Computed values

Ag₂GeP₂ in I4̄2d, holes by HSE06 + SOC → Seebeck coefficient at 900 K (doping 1e+18 per cm³) 5 μV/K, Seebeck coefficient at 900 K (doping 1e+19 per cm³) 142 μV/K, Seebeck coefficient at 900 K (doping 1e+20 per cm³) 103 μV/K